DFT results

Crystal	Symmetry	Method	Mean distance from Si to its 9 nearest neighbours [Å]
Zr2Ta2SiGe	Cmcm	r²SCAN	2.782